Computed values

Al1 F7 Na2 Ni1 (Imma); r²SCAN+U; phonon cut-off frequency ν_max 713 cm⁻¹; maximum longitudinal phonon frequency at the Gamma point 709 cm⁻¹
petzite Ag3AuTe2; r2SCAN meta-GGA; phonon cut-off frequency ν_max 183 cm⁻¹; maximum longitudinal phonon frequency at the Gamma point 180 cm⁻¹; mean vibrational frequency 76 cm⁻¹; ΘD from the first moment of the phonon DOS 147 K; largest gap in the vibrational density of states (VDOS) 35 cm⁻¹; zero-point energy 14.2 meV per atom
Ba2 Cl1 P1 (R-3m); r²SCAN+rVV10; phonon cut-off frequency ν_max 263 cm⁻¹; maximum longitudinal phonon frequency at the Gamma point 263 cm⁻¹; mean vibrational frequency 119 cm⁻¹; ΘD from the first moment of the phonon DOS 228 K; largest gap in the vibrational density of states (VDOS) 0 cm⁻¹; zero-point energy 22.2 meV per atom
Mo1 O6 Ta2 (P-31m); r²SCAN+U (remark: may be too low, without LO-TO splitting); phonon cut-off frequency ν_max 724 cm⁻¹
Ba2Cu(PO4)2 (C2/m); r2SCAN meta-GGA; phonon cut-off frequency ν_max 1155 cm⁻¹; maximum longitudinal phonon frequency at the Gamma point 1148 cm⁻¹; mean vibrational frequency 430 cm⁻¹; ΘD from the first moment of the phonon DOS 825 K; largest gap in the vibrational density of states (VDOS) 287 cm⁻¹; zero-point energy 80.0 meV per atom
TbVO4 (terbium orthovanadate) (I41/amd); r2SCAN meta-GGA; phonon cut-off frequency ν_max 971 cm⁻¹; maximum longitudinal phonon frequency at the Gamma point 968 cm⁻¹; mean vibrational frequency 385 cm⁻¹; ΘD from the first moment of the phonon DOS 738 K; largest gap in the vibrational density of states (VDOS) 266 cm⁻¹; zero-point energy 71.6 meV per atom
EuB4O7 (Pmn21); r2SCAN meta-GGA; phonon cut-off frequency ν_max 1342 cm⁻¹; maximum longitudinal phonon frequency at the Gamma point 1342 cm⁻¹; mean vibrational frequency 640 cm⁻¹; ΘD from the first moment of the phonon DOS 1228 K; largest gap in the vibrational density of states (VDOS) 0 cm⁻¹; zero-point energy 119.0 meV per atom